DFT results

Ge2 Si1 (P3m1) / DFT (PBEsol) / unit cell volume (12 atoms): 263.2 Å³